Calculated properties

DFT (PBEsol) predicts that orthorhombic Fe$_{10}$Ga$_5$Sn (space group Immm, orthorhombic) has a lattice constant a of 7.226 Å, a lattice constant b of 7.337 Å, a lattice constant c of 7.526 Å, a density of 8.538 g/cm³ and a mean distance to the nearest neighbour of 2.514 Å.

r2SCAN+rVV10 predicts that triclinic Sn$_3$(P$_2$O$_7$)$_2$ (space group P$\bar{1}$, triclinic) has a mean Bader charge (Sn) of 1.97 e, a mean Bader charge (P) of 3.90 e and a mean Bader charge (O) of -1.54 e.

DFT (r2SCAN) predicts that a neutral vacant gallium site in cuspidine-type La$_4$Ga$_2$O$_9$ (Wyckoff 4e, x = 0.28, y = 0.69, z = 0.87, gallium-rich growth conditions) has a unrelaxed formation energy of 9.87 eV and a change of net moment of 1 μB.

DFT (r2SCAN) predicts that tetragonal La$_2$Ni$_5$C$_3$ (space group P4/mbm, tetragonal) has a states at the Fermi level of 0.23 per eV per atom.

hybrid DFT (HSE06) predicts that Ti on Sc's site in amorphous Sc2O3 (mean over sites) (remark: this method missed its lab check; a learned potential made the glass; only 1 of 6 sites gave a value) has a vertical level above valence band (charge 0 to -1) of 5.59 eV and a vertical level below conduction band (charge 0 to -1) of 0.00 eV.

DFT (r2SCAN) predicts that orthorhombic Li$_3$Cu$_2$F$_7$ (space group Cmc2$_1$, orthorhombic) has a net magnetic moment of 0.00 μB per atom.

hybrid DFT (HSE06) predicts that triclinic platinum(IV) pyrophosphate (PtP$_2$O$_7$) (space group P$\bar{1}$, triclinic) has an electronic permittivity of 3.48, a refractive index of 1.87, a birefringence of 0.160, a reflectance below the gap of 0.091 and an electronic polarisability of 13.3 Å³ per formula unit.

HSE06 + SOC predicts that InAs0.625P0.25Sb0.125/Hg0.3125Zn0.6875Te on GaSb(110) (remark: this method failed a lab check: barrier for electrons) has an electron barrier from the first layer into the second of 0.950 eV.

DFT (r2SCAN) predicts that tetragonal KAg$_2$AsO$_4$ (space group I$\bar{4}$2m, tetragonal) has a net magnetic moment of 0.00 μB per atom.

r2SCAN+U+rVV10 gives NaW6CCl18 (space group P1) a magnetisation of 0.056 T.

DFT (r2SCAN) gives Sc3Rh5B2 (space group P4/mbm) an interband ε2 (0.5 eV) of 44, an interband ε2 (0.75 eV) of 32, an interband ε2 (1 eV) of 36, an interband ε2 (1.25 eV) of 28, an interband ε2 (1.5 eV) of 23 and an interband ε2 (2 eV) of 15.

r2SCAN+rVV10 and r2SCAN predicts that antifluorite rubidium(I) oxide has a strongest Raman line of 113 cm-1, a strongest Raman line percent of area of 100, a strongest Raman line efficiency of 120 ×10⁻⁹ per cm per sr, a total Raman efficiency of 120 ×10⁻⁹ per cm per sr and a mean electronic permittivity of 3.25.

r2SCAN + SOC predicts that rhombohedral digallium trisulfide (Ga$_2$S$_3$) (space group R$\bar{3}$m, rhombohedral) (remark: The undoped crystal's own electrons and holes change the coefficient by 10 μV/K or more up to 10¹⁹ per cm³ at 600 K and up to 10²⁰ at 900 K, and the second set's often at heavier doping and lower temperature too. Those values, of which some even have their sign reversed, hang on the gap, and on giving electrons and holes the same relaxation time. r2SCAN usually makes a gap too narrow) has a undoped Seebeck coefficient with scattering by density of states (300 K) of -865 μV/K, a undoped Seebeck coefficient with scattering by density of states (600 K) of -447 μV/K and a undoped Seebeck coefficient with scattering by density of states (900 K) of -308 μV/K.

DFT (r2SCAN) predicts that tetragonal Mg$_2$Rh$_5$B$_2$P (space group P4/mbm, tetragonal) has a bulk modulus of 211 GPa.

hybrid DFT (HSE06) predicts that a nitrogen-on-oxygen antisite defect in rhombohedral strontium cyanate (SrC$_2$O$_2$N$_2$) (space group R3c, rhombohedral) (Wyckoff site 18b, x = 0.14, y = 0.43, z = 0.81) has a transition level above valence band (+1/0) of 0.48 eV, a transition level below conduction band (+1/0) of 4.90 eV, a transition level above valence band (0/-1) of 2.44 eV and a transition level below conduction band (0/-1) of 2.94 eV.

r2SCAN+rVV10 with HSE06 band edges gives a vacant silver site in cubic Ba$_2$AgSb (space group Fm$\bar{3}$m, cubic) a transition level above valence band (+1/0) of 0.47 eV and a transition level below conduction band (+1/0) of 0.00 eV.

In the lab, CsPbCl3 (Pm-3m) shows a longitudinal speed of sound of 2.594 km/s (cubic perovskite, single crystal, 323 K, isotropic Hill average from single-crystal elastic constants, ultrasonic pulse), a transverse speed of sound of 1.166 km/s (cubic perovskite, single crystal, 323 K, isotropic Hill average from single-crystal elastic constants, ultrasonic pulse) and a Debye temperature of 119 K (cubic perovskite, single crystal, 323 K, from elastic constants, isotropic Hill average from single-crystal elastic constants, ultrasonic pulse). r2SCAN+rVV10 gives cubic caesium lead chloride (space group Pm$\bar{3}$m, cubic) a bulk over shear modulus of 2.41, a longitudinal sound speed of 3.15 km/s, a transverse sound speed of 1.63 km/s, a mean sound speed of 1.82 km/s, a Debye temperature of 165 K and a minimum lattice thermal conductivity of 0.33 W/(m K).

r2SCAN+rVV10 gives the (10-11) surface of Ba2Zn2Bi2O (space group P63/mmc) (ending in half a plane of Ba over Bi) a work function of 3.70 eV.

r2SCAN+U+rVV10 shifted to the HSE06 gap predicts that rhombohedral Li$_3$Tl$_3$VCl$_8$ (space group R$\bar{3}$m, rhombohedral) has a calculated onset above band gap of 2.50 eV, an onset of direct absorption at 10 per μm of 4.23 eV, a direct absorption at 589 nm of 0.19 per μm and an efficiency of an ideal solar cell 0.5 μm thick by direct absorption of 5.3 %.

hybrid DFT (HSE06) gives orthorhombic titanium(III) oxide chloride (TiOCl) (space group Pmmn, orthorhombic) an electronic permittivity of 3.75, a refractive index of 1.94, a birefringence of 0.178, a reflectance below the gap of 0.102 and an electronic polarisability of 5.86 Å³ per formula unit.

r2SCAN+rVV10 gives amorphous Zn$_{0.31}$Al$_{0.3}$In$_{0.26}$Ga$_{0.13}$O$_{1.345}$ (remark: a learned potential made the glass) a density of 5.18 g/cm³.

r2SCAN+U gives NaV2Cl6 (space group C2/m) a spin polarisation of current of 100 %.

hybrid DFT (HSE06) gives trigonal Ba$_2$SrHf$_3$O$_9$ (space group P$\bar{3}$m1, trigonal) a calculated smallest direct gap of 5.446 eV.

r2SCAN+rVV10 predicts that triclinic NaScSn$_2$F$_8$ (space group P$\bar{1}$, triclinic) has an energy above hull of 50 meV/atom, a cohesive energy of 4.74 eV/atom, a density of 3.96 g/cm³ and a formation energy with spin-orbit coupling of -3.119 eV/atom.